Formula & Space group & Method & Remark & Result & experiment \\
\hline
beryllium telluride (BeTe) & #216 & DFT (PBEsol) & - & elastic constant C44 50.79 GPa; Poisson's ratio (Hill average) 0.224; longitudinal speed of sound in a polycrystal 4.751 km/s; transverse speed of sound in a polycrystal 2.834 km/s; elastic Debye temperature 333.1 K & - \\
ordered BaSe$_{0.5}$S$_{0.5}$ & #123 & PET-OMAD-S (machine-learned potential) & - & bulk modulus 40 GPa & - \\
orthorhombic perovskite lanthanum gallate & - & DFT (PBE) & doubtful & hole mass (harmonic mean over directions) 2.323 m_e & - \\
tricobalt tetroxide (Co$_3$O$_4$) & #227 & AM05 & not the ground state & largest spin moment on one atom 2.268 μB & ordered moment 3.4 μB (spinel, for Co, neutron diffraction) \\
C1 N4 Th1 Zr1 & #6 & DFT (r2SCAN) & - & theoretical band gap 2.79 eV & - \\
barium hexafluoroantimonate (BaSb$_2$F$_{12}$) & #2 & hybrid DFT (HSE06) & - & theoretical band gap 7.38 eV & - \\
H3 Ir1 Lu1 & #221 & DFT (r2SCAN) & - & density 12.89 g/cm³; cohesive energy 4.15 eV/atom; states at Fermi level 0.25 per eV per atom & - \\
F1 Na1 Ra1 S1 & #129 & hybrid DFT (HSE06) & - & theoretical least direct gap 3.96 eV & - \\